When Ru-site As in Al3Ru2 (No. 139) (10% As doping) is calculated with r2SCAN, the lattice constant a is 3.117 Å, the lattice constant c is 14.21 Å, the mean distance from the doped site to its 14 nearest neighbours is 2.863 Å and the change in volume per atom is 2.116 %.

We ran r2SCAN on a random alloy of Pd0.254Co0.746 (No. 225) and found that its volume is 12.0 Å³ per atom.

When SnBa4P4 (No. 137) is calculated with r2SCAN+rVV10 shifted to the HSE06 gap, the refractive index at 589 nm (across c) is 3.21 and the refractive index at 589 nm (along c) is 3.22.

We ran r2SCAN+rVV10 on C12H13BF2O4 (No. 2) and found that its electron mass (at 18° from [1−10]) is 9.2 m_e and its electron mass (at 18° from c) is 27 m_e.

When CuPd6Sb2 (P-62m) is calculated with r2SCAN (remark: doubtful), the density of states within about 0.2 eV of the Fermi level is 0.473 states/eV per atom.

When LaSb2O4I (No. 123) is calculated with PBEsol, the elastic Debye temperature is 306.7 K.

We ran r2SCAN on Al5PdZr (No. 123) and found that its quadrupole coupling size (Pd) is 39.4 MHz and its highest NQR line (Pd) is 11.8 MHz.

We ran r2SCAN+U on a nickel chromate(110) slab (No. 63) (O-terminated, with Cr and 2 O beneath) and found that its theoretical gap at face is 1.59 eV.

When Na2Ba4Tc2O11 (Amm2) is calculated with r2SCAN, the effective density of valence states at 300 K is 1.7e+20 per cm³, the distance to the next valence band of its spin is 0.05 eV and the distance to the valence top of the other spin is 1.68 eV.

We ran r2SCAN on VAcO4 (No. 141) and found that its mean Bader basin volume (Ac) is 21.2 Å³, its mean Bader basin volume (V) is 7.6 Å³ and its mean Bader basin volume (O) is 17.3 Å³.

We ran r2SCAN on a FeY2C4(110) slab (No. 72) (Y-terminated, with C beneath) and found that its outer atoms move out from slab middle (Y) is -0.23 Å.

When InRu4Zr5 (No. 123) is calculated with r2SCAN, the mean Bader charge (Zr) is 1.43 e, the mean Bader charge (Ru) is -1.57 e and the mean Bader charge (In) is -0.87 e.